Simulation summary

Crystal, Space group, System, Theory, Result
InAl2PAs2, P3m1, -1.5% uniaxial strain along [1-100], DFT-PBEsol, cell volume per atom 23.5 Å³ per atom
MgSnN2, R-3m, -, DFT-PBEsol, cell volume per atom 11.2 Å³ per atom
Cs2Ag2Cd, Immm, -, DFT-r2SCAN, cell volume per atom 36.4 Å³ per atom
InSe, -, "sheet, two layers, turned 180°, Se over a hollow", optB86b-vdW, electron affinity (EA) 4.84 eV
LuBeF5, P4/n, -, DFT-r2SCAN, static dielectric constant κ 6.1
TbBiTe3, C2/m, -, r2SCAN+rVV10, density 6.98 g/cc
Mn4AsBr5, I-4, -, r2SCAN+U+rVV10, maximum local moment m_max 4.42 μ_B; spontaneous magnetization 0.00 T; energy by which FM order is favored over the best competing order -27 meV per magnetic atom
Zr3Pd2CuGa3, P-62m, -, DFT-r2SCAN, compression modulus 143 GPa